First-principles data

compound	space group	theory	D(E_F) [per eV per atom]
intermetallic Ba3Pd4Ag2	#12	r2SCAN	0.44